We ran r2SCAN+U on orthorhombic PdNiLiO4 (Imma) and found that its 3d orbital population per Ni atom (occupied states) is 8.1, its Ni 3d-band center vs. VBM (occupied states) is -3.61 eV, its 4d orbital population per Pd atom (occupied states) is 7.8, its Pd 4d-band center vs. VBM (occupied states) is -4.06 eV, its 2p orbital population per O atom (occupied states) is 4.9 and its O 2p-band center vs. VBM (occupied states) is -3.53 eV.
We ran GGA-PBEsol on tetragonal Pd2Zr2Ca (I4/mmm) and found that its ρ(300 K) is 25.6 μΩ cm.
We ran r2SCAN+rVV10 on AuNb8Se20 (C2/m) and found that its magnetization is 0.029 T and its Fermi-level spin polarization is -60 %.
When rhombohedral NiInF6 (R-3) (+1.5% uniaxial strain along [0001]) is calculated with r²SCAN (remark: without LO-TO splitting), the highest phonon wavenumber at q = 0 (without LO–TO splitting) is 595 cm⁻¹.